Compound	Space group	Functional	Share of the positive part of the expansion at 300 K that modes with a negative Grüneisen parameter cancel, by r2SCAN [%]	Mean linear thermal expansion at 300 K in the full quasi-harmonic approximation by r2SCAN [10⁻⁶/K]	observed
calcium ferrite-type CaAl2O4	Pnma	r²SCAN	0.00	8.4	CaAl2O4 (P21/c): linear thermal expansion coefficient 6.5 10⁻⁶/K (273 to 1073 K)
MnAl2Ge	Cmcm, orthorhombic	r²SCAN	0.00	19.4	-